Calculated properties

With HSE06, we obtain for tundrite-(Ce) (Na2Ce2TiSiO6(CO3)2) a size of the largest magnetic moment inside any cerium atomic sphere of 0.95 μ_B.

With HSE06, we obtain for LaPdIrO6 (P-31c) a size of the largest magnetic moment inside any iridium atomic sphere of 0.89 μ_B and a size of the largest magnetic moment inside any oxygen atomic sphere of 0.11 μ_B.